{"compound": "NaCu2VF7", "space_group": "C2/m", "method": "PBE+U", "unit cell volume (Z = 2) [Å³]": 297.4}
{"compound": "CaMnRhAsP", "space_group": "Imm2", "method": "DFT-r2SCAN", "unit cell volume (10 atoms) [Å³]": 164.7, "volume per atom [Å³]": 16.47}
{"compound": "α-iron disilicide", "method": "DFT (LDA)", "unit cell volume (Z = 1) [Å³]": 36.07}
{"compound": "BaHfO2(O2)", "space_group": "P42/mmc", "method": "r²SCAN+U", "unit cell volume [Å³]": 157.3, "number of formula units Z": 2, "volume per atom [Å³]": 13.11}
{"compound": "K3Sb", "space_group": "P63/mmc", "method": "PET-OMat-S (machine-learned potential)", "unit cell volume [Å³]": 353.9, "number of atoms in the cell": 8}
{"compound": "InGaAsSb", "space_group": "P4mm", "method": "DFT (LDA)", "unit cell volume [Å³]": 98.82, "number of formula units Z": 1}
{"compound": "L12 Pt3Ga", "space_group": "Pm-3m", "method": "DFT-PBE", "unit cell volume (Z = 1) [Å³]": 61.28, "volume per atom [Å³]": 15.32}
{"compound": "delta-yttrium(II) hydride", "space_group": "Fm-3m", "method": "optB86b-vdW", "unit cell volume [Å³]": 140.0, "number of formula units Z": 4}
{"compound": "Cd3Zn2SeTe4", "space_group": "Cm", "method": "PET-MAD-S 1.6 (machine-learned potential)", "unit cell volume [Å³]": 624.1, "number of atoms in the cell": 20}
{"compound": "Ba2SiSb6", "space_group": "C2/c", "method": "DFT-r2SCAN", "unit cell volume (36 atoms) [Å³]": 1363}
{"compound": "NiAs-type PtSn", "space_group": "P63/mmc", "method": "DFT-PBE", "unit cell volume [Å³]": 84.93, "number of atoms in the cell": 4}
{"compound": "CsKPd2F6", "space_group": "Fm-3m", "method": "DFT-r2SCAN", "unit cell volume (40 atoms) [Å³]": 645.2, "volume per atom [Å³]": 16.13}
{"compound": "Zr2CoNi6", "space_group": "C2/m", "method": "DFT-r2SCAN", "unit cell volume [Å³]": 228.8, "number of atoms in the cell": 18}
{"compound": "PbHgO3", "space_group": "P63/mmc", "method": "DFT-r2SCAN", "unit cell volume (10 atoms) [Å³]": 218.4}
{"compound": "Cs2I3O8(IO3)", "space_group": "P63", "method": "DFT-HSE06", "unit cell volume (Z = 2) [Å³]": 649.1}
{"compound": "AgTaWMo", "space_group": "Cmm2", "method": "SG4", "unit cell volume (8 atoms) [Å³]": 130.3}
{"compound": "Mg4Cr2Ag3", "space_group": "C2/m", "method": "DFT-PBE", "unit cell volume (Z = 4) [Å³]": 692.3}
{"compound": "ordered Ti0.25Zr0.75Pt", "space_group": "Pmmm", "method": "PET-OMat-S (machine-learned potential)", "unit cell volume (8 atoms) [Å³]": 146.4}
{"compound": "ordered MoS1.5Te0.5", "space_group": "P3m1", "method": "PBE+D3(BJ)", "unit cell volume [Å³]": 112.3, "number of atoms in the cell": 6, "volume per atom [Å³]": 18.71}
{"compound": "Ba2Pb2Sb2O", "space_group": "I4/mmm", "method": "DFT-r2SCAN", "unit cell volume [Å³]": 452.9, "number of atoms in the cell": 14}
{"compound": "Fr2SiCl6", "space_group": "Fm-3m", "method": "r²SCAN+rVV10", "unit cell volume (Z = 4) [Å³]": 1084}
{"compound": "Pd4Zn3Al", "space_group": "I4/mmm", "method": "r²SCAN+SOC", "unit cell volume (16 atoms) [Å³]": 223.8, "volume per atom [Å³]": 13.99}
{"compound": "PbWO3", "space_group": "Pm-3m", "method": "DFT-PBEsol", "unit cell volume (5 atoms) [Å³]": 63.26}
{"compound": "CuAu-type MnRh", "method": "MACE-MPA-0 (machine-learned potential)", "unit cell volume (2 atoms) [Å³]": 28.30}
{"compound": "Ge4SnC3", "space_group": "P3m1", "method": "DFT-PBEsol", "unit cell volume [Å³]": 124.5, "number of atoms in the cell": 8, "volume per atom [Å³]": 15.57}
{"compound": "V5CoSi2", "space_group": "P-4m2", "method": "DFT-PBEsol", "unit cell volume [Å³]": 96.70, "number of atoms in the cell": 8}
{"compound": "Ti3VN2", "space_group": "Cmcm", "method": "DFT-r2SCAN", "unit cell volume [Å³]": 283.0, "number of formula units Z": 4, "volume per atom [Å³]": 11.79}
{"compound": "SrMnBr4", "space_group": "P2/m", "method": "r²SCAN+U+rVV10", "unit cell volume [Å³]": 189.2, "number of formula units Z": 1, "volume per atom [Å³]": 31.54}
{"compound": "CdHgSe2", "space_group": "Cm", "method": "DFT (LDA)", "unit cell volume [Å³]": 435.4, "number of atoms in the cell": 16}
{"compound": "AgBeAlTe3", "space_group": "Cc", "method": "r²SCAN+rVV10", "unit cell volume [Å³]": 658.6, "number of formula units Z": 4}
{"compound": "TiCo6Si6", "space_group": "P6/mmm", "method": "DFT-PBEsol", "unit cell volume (Z = 1) [Å³]": 148.1, "volume per atom [Å³]": 11.39}
{"compound": "SnNbF6", "space_group": "R-3", "method": "r²SCAN+rVV10", "unit cell volume (hexagonal axes, 48 atoms) [Å³]": 701.3}